First-principles data

r²SCAN gives YAl (space group Cmcm) an E above hull of 9 meV atom⁻¹, a cohesive energy per atom of 4.33 eV/atom, a density of states at the Fermi level of 0.64 per eV per atom, a bare Sommerfeld coefficient of 3.02 mJ/(mol K²) and a ρ of 3.76 g/cc. When it is measured, the density is 3.921 g/cm³ (X-ray density). r²SCAN gives MgPd2Al2 (space group P-3m1) an E above hull of 61 meV atom⁻¹, a cohesive energy per atom of 4.13 eV/atom, a density of states at the Fermi level of 0.35 per eV per atom, a bare Sommerfeld coefficient of 4.10 mJ/(mol K²) and a ρ of 5.80 g/cc.